Computed values

tetragonal CuCd$_{2}$AlS$_{4}$ (space group I$\bar{4}$, tetragonal) by r²SCAN => hole eff. mass (directional harmonic avg.) 0.631 m0
orthorhombic Ba$_{2}$LaInO$_{5}$ (space group Cmc2$_{1}$, orthorhombic) by r²SCAN => nearest-neighbour In–O distance 2.08 Å, nearest-neighbour La–O distance 2.38 Å, nearest-neighbour Ba–O distance 2.65 Å
La4SnAs2 (space group I-42d) by r2SCAN+rVV10 => volume 29.7 Å^3/atom
rhombohedral SrCa$_{2}$Zn$_{2}$In$_{2}$ (space group R$\bar{3}$m, rhombohedral) by r²SCAN => electron occupation of the 3d subshell per zinc atom 10, E$_{F}$-referenced center of mass of the occupied Zn 3d partial DOS -7.29 eV, electron occupation of the 5s subshell per indium atom 1.6, E$_{F}$-referenced center of mass of the occupied In 5s partial DOS -5.52 eV, electron occupation of the 5p subshell per indium atom 3.8, E$_{F}$-referenced center of mass of the occupied In 5p partial DOS -1.51 eV
tetragonal In$_{2}$Ga$_{2}$AlSb$_{5}$ (space group I$\bar{4}$m2, tetragonal) by r²SCAN => calculated E$_{g}$ 0.42 eV
tetragonal AgAlGeSe$_{4}$ (space group I$\bar{4}$, tetragonal), free holes by HSE06+SOC => max. power factor/τ (T = 300 K) 37 ×10¹⁰ W/(m K² s), max. power factor/τ (T = 600 K) 51 ×10¹⁰ W/(m K² s), max. power factor/τ (T = 900 K) 53 ×10¹⁰ W/(m K² s)
rhombohedral Sr$_{3}$Ce$_{3}$NpN$_{8}$ (space group R$\bar{3}$m, rhombohedral) by r²SCAN => electron occupation of the 5f subshell per neptunium atom 3.8, band center ε_5f − E$_{VBM}$ of occupied Np states -1.09 eV, electron occupation of the 2p subshell per nitrogen atom 4.0, band center ε_2p − E$_{VBM}$ of occupied N states -1.84 eV
monoclinic SmPN$_{3}$ (space group C2/c, monoclinic) by r²SCAN => E$_{f}$ -1.01 eV atom⁻¹